Calculated properties

[r2SCAN] MnAu (space group Pm-3m) (remark: not the ground state): unit cell volume = 33.02 Å³, number of atoms in the cell = 2, volume per atom = 16.51 Å³
[SevenNet-l3i5 (machine-learned potential)] monoclinic ordered Sn0.25Ge0.75O2 (space group #12): unit cell volume (24 atoms) = 250.2 Å³
[PET-MAD-S 1.6 (machine-learned potential)] Y3Sc3PtSi2 (space group P-62m): unit cell volume = 204.0 Å³, number of formula units Z = 1
[PBEsol+U] hexagonal intermetallic CaLaScCu6 (space group #191): unit cell volume = 318.2 Å³, number of formula units Z = 2, volume per atom = 17.68 Å³
[r2SCANh] cubic Ba16Bi7IIn7KO48 (space group #216): unit cell volume (320 atoms) = 4851 Å³, volume per atom = 15.16 Å³
[r2SCAN+D3(BJ)] cubic aluminum telluride AlTe (space group #225): unit cell volume (Z = 4) = 195.0 Å³
[r2SCAN+rVV10] monoclinic AgLaO5Sb2 (space group #4): unit cell volume (72 atoms) = 1146 Å³
[r2SCAN+U] triclinic titanium vanadium oxide Ti2V2O7 (space group #2): unit cell volume (22 atoms) = 230.3 Å³, volume per atom = 10.47 Å³
[PBEsol] tetragonal intermetallic WRuAl2 (space group #139): unit cell volume (8 atoms) = 115.5 Å³, volume per atom = 14.44 Å³
[PBEsol] rhombohedral ordered Ga0.5Al1.5O3 (space group #146): unit cell volume (hexagonal axes) = 265.4 Å³, number of atoms in the cell = 30
[r2SCAN] orthorhombic intermetallic YSc2Cu2 (space group #63): unit cell volume = 400.2 Å³, number of formula units Z = 4, volume per atom = 20.01 Å³
[MACE-MPA-0 (machine-learned potential)] trigonal barium aluminum indium oxide Ba2AlIn3O8 (space group #143): unit cell volume = 263.9 Å³, number of formula units Z = 1